Calculated properties

crystal, space group, method, result
monoclinic V2NiSe6, C2/m, r2SCAN+rVV10, average Bader charge of Ni 0.34 e; average Bader charge of V 1.39 e; average Bader charge of Se -0.52 e
rhombohedral In2ZnAg, R-3m, r²SCAN, shear elastic modulus 12.5 GPa; Young modulus 35.1 GPa; negative ratio of transverse to axial strain 0.40; theoretical density 8.12 g cm⁻³; bulk modulus of elasticity 58.3 GPa; A^U 13